First-principles data

Q: What does PBE+U give for Hf<sub>2</sub>NiAgF<sub>11</sub> (C2/m) (remark: another spin order may be lower)?
A: The net moment is 2.00 μB/formula unit.

Task: estimate the BEEF-vdW result for Rh6CuNiAl4 (I4/mmm) (remark: another spin order may be lower).
Answer: net moment 1.55 μB/formula unit

Task: estimate the HSE06 result for TiCr<sub>3</sub>Li<sub>2</sub>O<sub>8</sub> (C2/m).
Answer: net moment 0.00 μB/formula unit

Q: What does PBE give for Al<sub>2</sub>Fe<sub>3</sub>Ti<sub>2</sub> (P6/mmm)?
A: The net moment is 1.92 μB/formula unit.

Task: estimate the r²SCAN result for Ti<sub>2</sub>ZnBaN<sub>4</sub> (P6<sub>1</sub>22).
Answer: net moment 0.00 μB/formula unit

Task: estimate the r²SCAN result for ReLaPO (P4/nmm).
Answer: net moment 0.00 μB/formula unit

Q: What does PBEsol+SOC give for MnB2 (P6/mmm) (remark: not the ground state)?
A: The net moment is 1.74 μB/formula unit.

Task: estimate the r²SCAN result for Sr2RhTl7 (P4mm).
Answer: net moment 0.00 μB/formula unit

Task: estimate the r²SCAN result for VO2F (P63/m).
Answer: net moment 0.00 μB/formula unit

Task: estimate the HSE06 result for GaCd<sub>2</sub>CuSe<sub>4</sub> (I-42m).
Answer: net moment 0.00 μB/formula unit

Task: estimate the r²SCAN+rVV10 result for CdHg<sub>4</sub>Te<sub>5</sub> (P3m1).
Answer: net moment 0.00 μB/formula unit

Task: estimate the PBEsol+U result for rhombohedral perovskite praseodymium aluminate (remark: other calculations of this phase find no net moment).
Answer: net moment 2.0 μB/formula unit

Task: estimate the HSE06 result for MnTe (Fm-3m) (remark: not the ground state).
Answer: net moment 4.96 μB/formula unit

Task: estimate the TM result for PtRhMn<sub>4</sub> (F-43m) (remark: not the ground state).
Answer: net moment 5.37 μB/formula unit

Q: What does r²SCAN give for RhScB<sub>2</sub> (Pnma)?
A: The net moment is 0.00 μB/formula unit.

Task: estimate the r²SCAN result for GaSr<sub>2</sub>NaK<sub>2</sub>As<sub>2</sub>Te<sub>2</sub> (Ibam).
Answer: net moment 0.00 μB/formula unit